DFT results

Crystal & Space group & Functional & Result \\
\hline
Y2InGaAl3N7 & Cm, No. 8 & PET-MAD-S 1.6 (machine-learned potential) & unit cell volume 369.1 Å³; number of formula units Z 2 \\
β-InSe & - & vdW-DF3-opt2 & unit-cell volume 237.9 Å³; number of atoms in the cell 8; volume per atom 29.74 Å³ \\
ScAlO3 & R3m & PBE & unit-cell volume (hexagonal axes, Z = 3) 158.4 Å³ \\
NaSr3Hf2Ta3N10 & P1 & r²SCAN & unit cell volume (19 atoms) 265.2 Å³; volume per atom 13.96 Å³ \\
MoCr3H4 & P63/mmc & PBEsol & unit-cell volume (Z = 2) 113.3 Å³ \\
Zr2PtPdAl2 & Amm2 & PBEsol & unit cell volume 201.5 Å³; number of atoms in the cell 12 \\
In4AlP4As & Cm, No. 8 & PBEsol+D3 & unit-cell volume 496.0 Å³; number of formula units Z 2 \\
La5P4O & I4, No. 79 & r2SCAN+rVV10 & conventional cell volume 516.0 Å³; number of atoms in the cell 20 \\
InB2N3 & P-6m2, No. 187 & rVV10 & unit-cell volume (Z = 2) 141.3 Å³ \\
PtCuAl4 & R-3m, No. 166 & PBEsol & unit-cell volume (hexagonal axes, 18 atoms) 295.4 Å³; volume per atom 16.41 Å³ \\
AuI2Br & I4/mcm, No. 140 & r2SCAN+rVV10 & conventional cell volume 1167 Å³; number of formula units Z 8; volume per atom 36.47 Å³ \\
TiNiIr2 & P4/mmm, No. 123 & r²SCAN & cell volume (Z = 1) 53.52 Å³ \\
CSi3O8 & C2/m, No. 12 & revTPSS & volume of the conventional unit cell 185.2 Å³; number of formula units Z 2 \\
Al2B3P4Sb & R3m, No. 160 & LDA & cell volume (hexagonal axes, 30 atoms) 477.0 Å³ \\
TiNb2Ru3 & P4/mmm, No. 123 & r²SCAN & cell volume V (6 atoms) 91.73 Å³ \\
Ba4PdBi2Sb2 & C2/m & r2SCAN+rVV10 & volume of the unit cell 672.5 Å³; number of atoms in the cell 18 \\
InTaO4 & Cmmm, No. 65 & HSE06 & conventional cell volume 148.0 Å³; number of atoms in the cell 12 \\
Co2PdNi2 & I4mm, No. 107 & MACE-MPA-0 (machine-learned potential) & cell volume 119.5 Å³; number of formula units Z 2 \\
CoB & Pnma, No. 62 & PET-OMAD-S (machine-learned potential) & unit-cell volume (8 atoms) 60.08 Å³; volume per atom 7.511 Å³ \\
Mo2SeS3 & P3m1, No. 156 & r2SCAN+D4 & cell volume 112.6 Å³; number of formula units Z 1; volume per atom 18.77 Å³ \\
zircon-type ScVO4 & - & r²SCAN & unit cell volume 281.3 Å³; number of atoms in the cell 24 \\
In3Ga4P2As5 & Cm, No. 8 & LDA & unit-cell volume (28 atoms) 662.7 Å³ \\
HfNbC2 & P-6m2, No. 187 & PBE & volume of the conventional unit cell 55.87 Å³; number of atoms in the cell 4; volume per atom 13.97 Å³ \\
Mg3TaAu4 & P4/mmm, No. 123 & OFR2 & unit cell volume (8 atoms) 136.1 Å³; volume per atom 17.01 Å³ \\